Calculated properties

Crystal & Symmetry & Theory & Remark & Result \\
\hline
hafnium pentatelluride & Cmcm, orthorhombic & r2SCAN+SOC & The undoped crystal's own electrons and holes change the coefficient by 10 μV/K or more up to 10¹⁹ per cm³ at 300 K, up to 10²⁰ at 600 K and up to 10²⁰ at 900 K, and the second set's often at heavier doping and lower temperature too. Those values, of which some even have their sign reversed, hang on the gap, and on giving electrons and holes the same relaxation time. r2SCAN can close a real gap. HSE06 gives these bands a gap of 0.06 eV & Seebeck coefficient along a at zero doping and T = 300 K -31 μV K⁻¹; Seebeck coefficient along a at zero doping and T = 600 K -22 μV K⁻¹; Seebeck coefficient along a at zero doping and T = 900 K -5 μV K⁻¹; intrinsic b-axis thermopower at 300 K -233 μV K⁻¹; intrinsic b-axis thermopower at 600 K -229 μV K⁻¹; intrinsic b-axis thermopower at 900 K -185 μV K⁻¹ \\
L12 Ag3Au & Pm-3m, cubic & DFT-r2SCAN & - & density of states at the Fermi level 0.25 per eV per atom \\